HSE06+D3 predicts that AlBeAsTe [R3m, rhombohedral] has a cell volume (hexagonal axes, Z = 3) of 261.4 Å³. r²SCAN predicts that InGa3P2Sb2 [Amm2] has a unit cell volume of 412.5 Å³ and a number of formula units Z of 2. MACE-MPA-0 (machine-learned potential) gives Si2N2O [Imm2, orthorhombic] a unit cell volume (Z = 2) of 124.7 Å³. r2SCAN+rVV10 gives magnesium titanium telluride (MgTiTe) [P3m1, trigonal] a volume of the conventional unit cell (24 atoms) of 680.2 Å³ and a volume per atom of 28.34 Å³. GGA-PBEsol predicts that GaTi4C2P [P-6m2, hexagonal] has a unit-cell volume (Z = 1) of 102.5 Å³. HSE predicts that Ag2GeSSe2 [Cmc2_1, orthorhombic] has a cell volume of 594.4 Å³ and a number of atoms in the cell of 24. r²SCAN predicts that BaHf5Sn3 [Cmcm] has a volume of the unit cell (Z = 4) of 980.6 Å³. r2SCAN+rVV10 gives CsCuMnTe2 [I-4m2] a cell volume V of 296.1 Å³, a number of atoms in the cell of 10 and a volume per atom of 29.61 Å³. optB88-vdW predicts that bcc Ba has a cell volume (2 atoms) of 123.6 Å³. vdW-DF-cx gives GaDy4SbS9 [Aea2, orthorhombic] a volume of the conventional unit cell of 2539 Å³, a number of atoms in the cell of 120 and a volume per atom of 21.16 Å³. r2SCAN+rVV10 gives rubidium zirconium sulfide (Rb2ZrS3) [Cmcm, orthorhombic] a unit cell volume of 730.6 Å³ and a number of formula units Z of 4. r²SCAN predicts that lanthanum palladium tin hydride (La8Pd8Sn4H) [Amm2, orthorhombic] has a cell volume V (42 atoms) of 998.3 Å³ and a volume per atom of 23.77 Å³. HSE predicts that magnesium beryllium hydride (MgBe2H6) [C2/m, monoclinic] has a cell volume V of 149.4 Å³ and a number of atoms in the cell of 18. PET-OMAD-S (machine-learned potential) gives Ga2MgSiAs4 [Aem2, orthorhombic] a conventional cell volume (32 atoms) of 739.8 Å³. GGA-PBEsol gives lithium magnesium cadmium antimonide (Li2MgCdSb2) [P-4m2, tetragonal] a volume of the conventional unit cell of 144.3 Å³ and a number of formula units Z of 1. Tersoff (force field) gives hexagonal diamond Si a cell volume (4 atoms) of 80.14 Å³ and a volume per atom of 20.04 Å³. HSE predicts that the Cr-Mo-Ru compound CrMoRu6 [P-6m2, hexagonal] has a unit cell volume of 106.0 Å³ and a number of atoms in the cell of 8. mBEEF predicts that KBaSb [P63/mmc] has a cell volume (Z = 2) of 236.2 Å³. GGA-PBEsol predicts that Ni3FeAl4 [P4/mmm] has a cell volume V of 93.17 Å³, a number of atoms in the cell of 8 and a volume per atom of 11.65 Å³. r²SCAN predicts that Mg2Sb2O7 [C2/m, monoclinic] has a cell volume V of 299.5 Å³ and a number of atoms in the cell of 22. GGA-PBE predicts that α-MoB2 [P6/mmm] has a volume of the unit cell of 26.40 Å³, a number of atoms in the cell of 3 and a volume per atom of 8.800 Å³. r²SCAN gives the Ca-Mg-Pd compound CaMg5Pd2 [Amm2, orthorhombic] a volume of the conventional unit cell (Z = 2) of 342.6 Å³. GGA-PBE predicts that PbSi2Ge3 [C222, orthorhombic] has a unit-cell volume of 604.4 Å³ and a number of formula units Z of 4. r2SCAN+rVV10 predicts that PdSn [P213] has a conventional cell volume (Z = 4) of 147.5 Å³ and a volume per atom of 18.43 Å³. GGA-PBE gives CdZn6O7 [C2/m] a volume of the conventional unit cell (28 atoms) of 298.6 Å³ and a volume per atom of 10.66 Å³. r²SCAN predicts that the Pt-Au-Ag-In compound PtAuAgIn [P4_2/mmc, tetragonal] has a volume of the unit cell (Z = 2) of 139.4 Å³. r2SCAN+U gives potassium nickel protactinium oxide (KNiPaO4) [Imma, orthorhombic] a volume of the unit cell (28 atoms) of 424.2 Å³. r²SCAN predicts that SrLa3SbSe4 [R3] has a volume of the unit cell (hexagonal axes, Z = 9) of 2390 Å³. r2SCAN-L gives K2InScS4 [P-3m1] a cell volume of 186.6 Å³ and a number of formula units Z of 1. r2SCAN+D4 predicts that As3PO2S3 [P2_1/m, monoclinic] has a unit-cell volume of 387.0 Å³ and a number of formula units Z of 2. r²SCAN gives the Mg-Ag-Zn compound MgAgZn [Cmcm, orthorhombic] a cell volume V of 212.2 Å³ and a number of formula units Z of 4. SevenNet-0 (machine-learned potential) predicts that GaSrP2O8 [C2/m, monoclinic] has a cell volume of 321.4 Å³ and a number of formula units Z of 2.